[HSE06] Cu2AgRu3 (P4/mmm): volume of the unit cell (Z = 1) = 81.57 Å³
[r²SCAN+rVV10] K2Ba(OH)2S·6H2O (P4mm): volume of the unit cell = 255.1 Å³, number of atoms in the cell = 26, volume per atom = 9.810 Å³
[PBEsol] Zn4S2SeTe (P-4m2): volume of the unit cell = 175.8 Å³, number of formula units Z = 1
[r²SCAN+U] Fe8Ba8O21 (P1): volume of the unit cell = 532.1 Å³, number of atoms in the cell = 37, volume per atom = 14.38 Å³
[r²SCAN] CsTlInNbTe4 (I222): volume of the unit cell = 640.7 Å³, number of atoms in the cell = 16
[r²SCAN+SOC] SnNbHfC (P-3m1): volume of the unit cell = 132.6 Å³, number of formula units Z = 2
[PBE] HoTb2Ni4Ge4 (Immm): volume of the unit cell (22 atoms) = 371.6 Å³, volume per atom = 16.89 Å³
[r²SCAN] GaGe5 (P-6m2): volume of the unit cell = 111.5 Å³, number of atoms in the cell = 6
[r²SCAN] Y2(CN2)3 (C2/m): volume of the unit cell = 280.5 Å³, number of atoms in the cell = 22
[MEAM (force field)] Ni5Cr (P-62m): volume of the unit cell (6 atoms) = 66.38 Å³
[r²SCAN] SnMoV4 (P4/mmm): volume of the unit cell (Z = 1) = 91.20 Å³
[r²SCAN] Co8Ti (I4/mmm): volume of the unit cell (Z = 2) = 202.5 Å³, volume per atom = 11.25 Å³
[r²SCAN] Bi2FeS4 (Pnma): volume of the unit cell (Z = 4) = 640.6 Å³
[r²SCAN+SOC] AlCu4Mg (F-43m): volume of the unit cell (24 atoms) = 320.2 Å³
[PBE] RhLaSi3 (I4mm): volume of the unit cell = 181.3 Å³, number of formula units Z = 2
[MACE-MPA-0 (machine-learned potential)] HfY2SiO7 (Cm): volume of the unit cell (22 atoms) = 328.1 Å³
[r²SCAN+U] SnMnLaO5 (P31m): volume of the unit cell (Z = 3) = 312.7 Å³
[MACE-MPA-0 (machine-learned potential)] Al4Cu2Co3Ti3 (C222): volume of the unit cell (24 atoms) = 328.8 Å³
[r²SCAN+rVV10] TlCo2Th2 (Cmmm): volume of the unit cell (10 atoms) = 213.1 Å³, volume per atom = 21.31 Å³
[PET-OMat-S (machine-learned potential)] Al2LuYO6 (I-42m): volume of the unit cell = 202.7 Å³, number of formula units Z = 2
[r²SCAN] Sn2ZnAu (R3m): volume of the unit cell (hexagonal axes, Z = 3) = 275.5 Å³
[PBEsol] In8Au3Ni (Pm-3m): volume of the unit cell = 265.8 Å³, number of atoms in the cell = 12
[r²SCAN] B2 YMg (Pm-3m): volume of the unit cell = 55.43 Å³, number of formula units Z = 1
[r²SCAN] Ca3Ni2Sn3 (C2/m): volume of the unit cell = 377.0 Å³, number of atoms in the cell = 16
[r²SCAN] RbAgF4 (I4/mcm): volume of the unit cell (Z = 4) = 438.2 Å³
[PET-OMat-S (machine-learned potential)] Ti4MoN3 (P63/mmc): volume of the unit cell = 183.0 Å³, number of atoms in the cell = 16
[HSE06] AlAgTl2F6 (Fm-3m): volume of the unit cell (40 atoms) = 635.6 Å³
[r²SCAN] PdMn2 (Immm): volume of the unit cell = 88.44 Å³, number of formula units Z = 2, volume per atom = 14.74 Å³
[HISS] SnCo2Zr (I4/mmm): volume of the unit cell (Z = 2) = 125.9 Å³, volume per atom = 15.74 Å³
[PET-MAD-S 1.6+D3(BJ) (machine-learned potential)] CaHgF2I2 (R-3m): volume of the unit cell (hexagonal axes) = 601.7 Å³, number of atoms in the cell = 18
[r²SCAN+U] Mn3LaCa2O9 (Pnma): volume of the unit cell (Z = 4) = 657.0 Å³, volume per atom = 10.95 Å³
[r²SCAN] MnPd5 (Amm2): volume of the unit cell (Z = 2) = 179.3 Å³, volume per atom = 14.94 Å³